Calculated properties

KCu3O4 in P4/mmm, (001) surface, slab: large
functional: r2SCAN meta-GGA
ΔE_F* (r2SCAN): 0.76 eV